Computed values

formula	space group	method	result
C10H8CoN8O2	P-1, no. 2	r2SCAN+rVV10	elastic constant (C11) 20.5 GPa; elastic constant (C12) 19.1 GPa; elastic constant (C13) 15.9 GPa; elastic constant (C22) 55.7 GPa; elastic constant (C23) 25.4 GPa; elastic constant (C33) 44.6 GPa
CsSi(P2O7)F	P2_1, no. 4	r2SCAN	elastic constant (C44) 11.2 GPa; elastic constant (C55) 21.2 GPa; elastic constant (C66) 50.0 GPa; elastic constant (C15) -3.8 GPa; elastic constant (C25) -7.2 GPa; elastic constant (C35) 0.2 GPa
Ca3BiP	Pnma, no. 62	r2SCAN+rVV10	elastic constant (C44) 21.2 GPa; elastic constant (C55) 26.6 GPa; elastic constant (C66) 26.1 GPa
OsCl2F2	Cmmm, no. 65	r2SCAN+rVV10	elastic constant (C11) 25.5 GPa; elastic constant (C12) 15.4 GPa; elastic constant (C13) 15.3 GPa; elastic constant (C22) 30.9 GPa; elastic constant (C23) 21.4 GPa; elastic constant (C33) 147 GPa
Ba2Rh3PdSn4	P-4m2, no. 115	r2SCAN	elastic constant (C11) 123 GPa; elastic constant (C12) 64.5 GPa; elastic constant (C13) 73.4 GPa; elastic constant (C33) 111 GPa
Ti2V2O7	P1, no. 1	r2SCAN+U	elastic constant (C45) -3.8 GPa; elastic constant (C46) 9.7 GPa; elastic constant (C56) -12.0 GPa
La5YN5	C2/m, no. 12	r2SCAN	elastic constant (C11) 196 GPa; elastic constant (C12) 64.0 GPa; elastic constant (C13) 61.0 GPa; elastic constant (C22) 192 GPa; elastic constant (C23) 60.0 GPa; elastic constant (C33) 188 GPa
TiNbCr4	F-43m	r2SCAN	elastic constant (C11) 322 GPa; elastic constant (C12) 181 GPa; elastic constant (C44) 90.3 GPa